Computed values

r²SCAN gives NdNpO4 (R-3m, no. 166) a μ_Np (excl. 4f moments) of 1.82 Bohr magnetons.
r²SCAN predicts that Nd2Co2Al (Immm, no. 71) has a μ_Nd (excl. 4f moments) of -0.10 Bohr magnetons and a μ_Co (excl. 4f moments) of 1.51 Bohr magnetons.